Simulation summary

compound & symmetry & case & method & remark & result \\
\hline
GaO (gallium monoxide) & Pnnm, No. 58 & - & r²SCAN+rVV10 with independent particles and HSE06's gap, where absorption reaches 1 per μm & by direct transitions alone, 0.06 eV above the indirect gap & E(α = 1 μm⁻¹) 2.95 eV \\
Ra₂WMoO₆ & R3̄m, No. 166 & - & r²SCAN+U & - & site magnetic moment (max.) 1.71 μ_B; magnetization 0.16 T; magnetic energy difference ΔE = E_other − EFM (lowest-energy other order) 65 meV per magnetic atom \\
CsTaS₃ & P6₃mc, No. 186 & - & r²SCAN+rVV10 & - & theoretical VBM–CBM gap 0.55 eV \\
Sn₃Si₅ & P4̄m2, No. 115 & - & LDA & - & E_f 0.13 eV per atom \\
Pd₃Tl₄Pb₂ & P6/mmm, No. 191 & - & r²SCAN & - & crystallographic density Dx 11.76 g/cc; atomization energy per atom 3.03 eV per atom; D(EF) 0.434 per eV per atom \\
Zr₄Al₃ & P6/mmm, No. 191 & - & r²SCAN & - & net magnetic moment μ 0.00 μ_B/atom \\
AgNi(SO₄)₂ & P1̄, No. 2 & - & r²SCAN+U & - & E_f -1.32 eV per atom \\
ScCuSn & F-43m & - & SCAN & doubtful: it includes the strain energy of another functional's geometry & E_f -0.68 eV per atom \\
Pd₄Pb₄GeAs & Cm, No. 8 & - & r²SCAN+rVV10 & - & volume 21.3 Å3/atom \\
BaTaNbO₆ & P2, No. 3 & - & r²SCAN & - & volume 14.0 Å3/atom \\
KLaNbMoO6 & C2/c & - & r²SCAN & - & site magnetic moment (max.) 1.36 μ_B; magnetization 0.00 T \\
NbCoSi & F4̄3m, No. 216 & - & r²SCAN & - & E_f -0.62 eV per atom \\
pyrochlore Pt₂In₂O₇ & - & - & r²SCAN & - & crystallographic density Dx 9.74 g/cc; energy relative to the most stable decomposition products -113 meV atom⁻¹; atomization energy per atom 4.57 eV per atom \\
AgPt & P-3m1 & on the lattice of AgAl & rSCAN & - & density of states within about 0.2 eV of the Fermi energy 0.749 states/eV per atom \\
TiWO₂F₆ & Amm2, No. 38 & - & HSE06 & - & theoretical lowest direct bandgap 4.36 eV \\
NiRhAl & P3m1 & - & r²SCAN & - & lowest ω_opt(Γ) (< 0 if imaginary) 102.2 cm-1; e-ph resistivity at room temperature (I ∥ ab) 7.798 μΩ cm; e-ph resistivity at room temperature (I ∥ c) 17.41 μΩ cm; total EPC strength λ 0.220; electron mean free path at room temperature 10.38 nm \\